DFT results

formula  symmetry  theory  result
BaIr2B2  I4/mmm  r²SCAN  unit cell volume 177.7 Å³; number of formula units Z 2
cinnabar-type HgO  P3121  rev-vdW-DF2  conventional cell volume 101.9 Å³; number of formula units Z 3; volume per atom 16.99 Å³